r²SCAN gives CuAs2Te (C2/m) an energy above hull of 116 meV/atom, a cohesive energy of 2.91 eV/atom, a states at Fermi level of 0.36 per eV per atom, an unenhanced Sommerfeld coefficient of 3.36 mJ/(mol K²), a density of 6.83 g/cm³ and a formation energy with spin-orbit coupling of 0.068 eV/atom. r²SCAN gives Ba₂Cu₃O₄Br₂ (I4/mmm) an energy above hull of 1 meV/atom, a cohesive energy of 4.37 eV/atom, a states at Fermi level of 0.12 per eV per atom, an unenhanced Sommerfeld coefficient of 3.2 mJ/(mol K²) and a density of 5.03 g/cm³. r2SCAN+rVV10 gives La3BiPO (P21/m) an energy above hull of 47 meV/atom, a cohesive energy of 5.68 eV/atom, a states at Fermi level of 0.43 per eV per atom, an unenhanced Sommerfeld coefficient of 6.12 mJ/(mol K²), a density of 6.28 g/cm³ and a formation energy with spin-orbit coupling of -2.075 eV/atom. r2SCAN+rVV10 gives Ca₂Pd₃Bi₄ (I4/mmm) an energy above hull of 37 meV/atom, a cohesive energy of 3.70 eV/atom, a states at Fermi level of 0.42 per eV per atom, an unenhanced Sommerfeld coefficient of 8.82 mJ/(mol K²), a density of 9.11 g/cm³ and a formation energy with spin-orbit coupling of -0.554 eV/atom. r2SCAN+rVV10 gives Rb2CePaS4 (P2/m) an energy above hull of 40 meV/atom, a cohesive energy of 5.05 eV/atom, a states at Fermi level of 0.42 per eV per atom, an unenhanced Sommerfeld coefficient of 7.92 mJ/(mol K²), a density of 4.85 g/cm³ and a formation energy with spin-orbit coupling of -1.901 eV/atom. r²SCAN predicts that Zr₆FeRh₅ (Cmmm) has an energy above hull of 65 meV/atom, a cohesive energy of 6.19 eV/atom, a states at Fermi level of 0.78 per eV per atom, an unenhanced Sommerfeld coefficient of 22.1 mJ/(mol K²) and a density of 8.83 g/cm³. r²SCAN gives CaLa₃Al₈ (P3m1) an energy above hull of 25 meV/atom, a cohesive energy of 4.02 eV/atom, a states at Fermi level of 0.55 per eV per atom, an unenhanced Sommerfeld coefficient of 15.6 mJ/(mol K²) and a density of 4.19 g/cm³. r²SCAN gives Mg₅TiAu₆ (Immm) an energy above hull of 22 meV/atom, a cohesive energy of 3.38 eV/atom, a states at Fermi level of 0.42 per eV per atom, an unenhanced Sommerfeld coefficient of 11.8 mJ/(mol K²), a density of 10.7 g/cm³ and a formation energy with spin-orbit coupling of -0.582 eV/atom.